Computed values

| crystal | space group | system | theory | largest long-lived d-shell local moment in the paramagnetic state [μ_B] | maximum instantaneous local moment of a d shell [μ_B] |
|---|---|---|---|---|---|
| NiPd4In | Cmmm | at 6 GPa | PBEsol+DMFT | 0.710 | 1.048 |